Calculated properties

Formula & Space group & Case & Theory & Result \\
\hline
KCuRhF6 & Imma & - & DFT-HSE06 & magnitude of the largest Cu magnetic moment within atomic spheres 0.82 μB \\
Co$_{2}$NiAl & P4/mmm, tetragonal & at 12 GPa & WC & magnetic moment per atom 0.67 μ_B/atom \\